Simulation summary

Formula & Space group & Functional & Result \\
\hline
C15 Co₂Hf & - & B3LYP & volume of the unit cell (24 atoms) 363.1 Å³ \\
MnNbP2 & P-3m1 & PET-OMat-S (machine-learned potential) & cell volume V 58.90 Å³; number of atoms in the cell 4 \\
Ni₄Cu₃NdO₁₂ & Im3̄ & r2SCAN & conventional cell volume 372.4 Å³; number of atoms in the cell 40 \\
ZnCdGe₂O₆ & C2/c & r2SCAN & volume of the unit cell (40 atoms) 476.4 Å³ \\
CdCa₂P₂ & Cmc2₁ & r2SCAN & unit cell volume 475.0 Å³; number of formula units Z 4; volume per atom 23.75 Å³ \\
In₄Cu₃Ni₅ & P3m1 & PBEsol & unit cell volume 164.6 Å³; number of formula units Z 1 \\
NbTaK₂O₆ & R3m & PBEsol & conventional cell volume (hexagonal axes) 381.9 Å³; number of formula units Z 3 \\
Cu2STe & P-4m2 & r2SCAN & conventional cell volume 82.60 Å³; number of formula units Z 1 \\